First-principles data

1. HfZr2AlN4 in I-4m2: DFT-PBEsol (remark: without LO-TO splitting) highest-frequency Γ mode without LO–TO splitting 641 cm-1